Simulation summary

According to r²SCAN+rVV10, Re(0001) on Zr-ended CaZrO3(010) (orthorhombic perovskite structure) has an interfacial distance of 1.82 Å. At the r2SCAN meta-GGA level, Ca₂AlGaSb₂O₁₀ [C2, #5] shows a lowest optical phonon frequency at Γ (imaginary shown as negative) of 59.60 1/cm, an average high-frequency dielectric constant of 3.361 and a mean long-wavelength refractive index of 1.833. At the r²SCAN+rVV10 level, P4/nmm TaMoN(001) on I4/mmm Ba2ZrS4(001) (remark: this method failed a lab check: work of separation) shows an interfacial work of separation of 0.914 J/m². According to HSE06 hybrid DFT, BiOF [Pnma, #62] has a calculated band-gap energy of 4.57 eV. In experiments on BiOF (matlockite (PbFCl) type, P4/nmm), the band gap is 3.6 eV. At the r²SCAN with spin–orbit coupling level, p-type carriers in Cs₂TeOF₄ [Cmcm, #63] (remark: The holes are so heavy that they may hop rather than move in bands, which the calculation assumes) shows a maximum power factor per unit relaxation time (PF/τ) at 300 K of 8.3 ×10¹⁰ W/(m K² s), a maximum power factor per unit relaxation time (PF/τ) at 600 K of 7.1 ×10¹⁰ W/(m K² s) and a maximum power factor per unit relaxation time (PF/τ) at 900 K of 5.7 ×10¹⁰ W/(m K² s). According to r2SCAN meta-GGA, VRhP [Pnma, #62] has a bulk-to-shear modulus ratio of 1.82, a speed of longitudinal sound waves of 6.73 km s⁻¹, a transverse sound velocity of 3.79 km s⁻¹, an average acoustic velocity of 4.21 km s⁻¹, a TD of 530 K and a minimal lattice thermal conductivity (k_min) of 1.4 W/mK. According to r2SCAN meta-GGA, Sm₂Mn₃Cu₉P₇ [P6̄, #174] has a ρ × λ (worst axis) of 185 ×10⁻¹⁶ Ω m² and a current spin polarization of -6 %. According to RPA+ on HSE06's orbitals, migration of the magnesium interstitial in In₂O₃ (bixbyite, q = +2) (remark: this method missed its lab check) has a 3D migration barrier of 1.11 eV.